DFT results

Co1 Cu3 Ni4 (P1, triclinic) | MACE-MPA-0 (machine-learned potential) | volume of the conventional unit cell (Z = 1): 90.40 Å³ | volume per atom: 11.30 Å³
rock-salt RbF (Fm-3m) | DFT (PBE) | volume of the conventional unit cell: 189.5 Å³ | number of atoms in the cell: 8 | volume per atom: 23.69 Å³
Cd16 Ga15 N16 O16 Sb1 (P1, triclinic) | hybrid DFT (HSE06) | volume of the conventional unit cell: 873.0 Å³ | number of atoms in the cell: 64
Mg2 S4 Se1 Zn3 (I-4m2, tetragonal) | DFT (r2SCAN) | volume of the conventional unit cell: 426.7 Å³ | number of formula units Z: 2
Al1 O1 Sc2 Y1 (P4/mmm, tetragonal) | DFT (r2SCAN) | volume of the conventional unit cell: 91.05 Å³ | number of atoms in the cell: 5
Ag1 Pt5 (Cmmm, orthorhombic) | EAM (force field) | volume of the conventional unit cell: 180.7 Å³ | number of formula units Z: 2
Na6ZnS4 (P63mc) | DFT (r2SCAN) | volume of the conventional unit cell: 469.9 Å³ | number of atoms in the cell: 22 | volume per atom: 21.36 Å³
Co1 O6 Pd1 Sr1 (P-31c, trigonal) | DFT (PBEsol) | volume of the conventional unit cell (18 atoms): 231.6 Å³
Ca2 Ge1 Mg1 N1 (P4/mmm, tetragonal) | DFT (r2SCAN) | volume of the conventional unit cell: 98.75 Å³ | number of formula units Z: 1
Al8 Cu4 Lu1 (I4/mmm, tetragonal) | DFT (r2SCAN) | volume of the conventional unit cell: 384.0 Å³ | number of formula units Z: 2
diamond (C) | PBE+D3(BJ) | volume of the conventional unit cell: 45.03 Å³ | number of atoms in the cell: 8
La2 Mg1 O6 Ti1 (P21/c, monoclinic) | CHGNet 0.3.0 (machine-learned potential) | volume of the conventional unit cell (20 atoms): 250.2 Å³ | volume per atom: 12.51 Å³
Ba2MnNiO6 (P4/mmm) | DFT (PBE) | volume of the conventional unit cell: 125.1 Å³ | number of formula units Z: 1 | volume per atom: 12.51 Å³
Hf1 Nb1 S8 Zr2 (C222, orthorhombic) | WC | volume of the conventional unit cell: 512.0 Å³ | number of formula units Z: 2
B7 N8 Sc1 (Imm2, orthorhombic) | rev-vdW-DF2 | volume of the conventional unit cell: 308.4 Å³ | number of atoms in the cell: 32 | volume per atom: 9.638 Å³
Be1 Cl3 Rb1 (Cmc21, orthorhombic) | DFT (r2SCAN) | volume of the conventional unit cell (20 atoms): 541.7 Å³